crystal & space group & method & result \\
\hline
AgCsC$_{2}$ & No. 12 & mBEEF & volume of the conventional unit cell (8 atoms) 250.1 Å³; volume per atom 31.27 Å³ \\
ZnCd$_{5}$Se$_{6}$ & No. 146 & Stillinger-Weber (force field) & volume of the unit cell (hexagonal axes, Z = 3) 965.2 Å³; volume per atom 26.81 Å³ \\
Au$_{4}$K$_{6}$BrCl & No. 139 & MACE-MPA-0 (machine-learned potential) & volume of the unit cell 754.4 Å³; number of formula units Z 2 \\
C40 NbSi$_{2}$ & - & DFT-PBE & volume of the unit cell 132.6 Å³; number of atoms in the cell 9 \\
monoclinic ordered Sn$_{0.5}$Ge$_{0.5}$Se$_{0.125}$S$_{0.125}$Te$_{0.75}$ & Pm & DFT-PBEsol & unit-cell volume 431.7 Å³; number of atoms in the cell 16 \\
Zr$_{4}$CsN$_{5}$ & No. 194 & r2SCAN+rVV10 & cell volume V 280.8 Å³; number of formula units Z 2 \\
Co$_{9}$NbTaTi & No. 99 & PET-OMAD-S (machine-learned potential) & cell volume 136.0 Å³; number of formula units Z 1; volume per atom 11.34 Å³ \\
Ge$_{4}$Si & No. 12 & GFN1-xTB (tight binding) & cell volume (20 atoms) 476.8 Å³ \\
Ni$_{2}$Mn$_{3}$Si & No. 227 & DFT-PBEsol & cell volume 1162 Å³; number of formula units Z 16 \\
VF$_{2}$ & No. 164 & r2SCAN+U+rVV10 & cell volume 36.54 Å³; number of atoms in the cell 3 \\
CuCsO & No. 139 & DFT-r2SCAN & cell volume 587.3 Å³; number of formula units Z 8; volume per atom 24.47 Å³ \\
MoNb$_{5}$Ti$_{2}$ & No. 139 & DFT-r2SCAN & unit cell volume (Z = 2) 279.4 Å³; volume per atom 17.46 Å³ \\